Within PBE0, L21 Ru$_2$TiSn is found to have a mean atomic volume of 15 A^3/atom.

CoIr$_6$Al (P4/mmm) was studied in r2SCAN, where its mean atomic volume equals 14 A^3/atom.

KNaLaBiO5 (P4/nmm) was studied in r2SCAN, where its mean atomic volume equals 17 A^3/atom.

Nb3C2N (Immm) was studied in PBEsol, where its mean atomic volume equals 11 A^3/atom.

Fr$_3$EuF$_6$ (R$\bar{3}$m) was studied in r2SCAN, where its mean atomic volume equals 27 A^3/atom.

Within LDA, PtNiGeSi (Pmm2) (at 2.5 gigapascals) is found to have a mean atomic volume of 13 A^3/atom.

Within r²SCAN+U, Fe5(PO4)2(P2O7)2 (P21) is found to have a mean atomic volume of 13 A^3/atom.

Ni2Mo3O8 (P63mc) was studied in r²SCAN+U, where its mean atomic volume equals 11 A^3/atom.

Within PET-MAD-S 1.6 (machine-learned potential), Zr2Au4Zn3 (C2/m) is found to have a mean atomic volume of 18 A^3/atom.

Within r2SCAN, Na$_3$NbOF$_6$ (P2$_1$2$_1$2$_1$) is found to have a mean atomic volume of 12 A^3/atom.

Cr$_5$Fe$_3$ (Cmmm) was studied in SevenNet-l3i5 (machine-learned potential), where its mean atomic volume equals 12 A^3/atom.

Within r2SCAN, Nb$_6$AlC$_4$ (Cmcm) is found to have a mean atomic volume of 13 A^3/atom.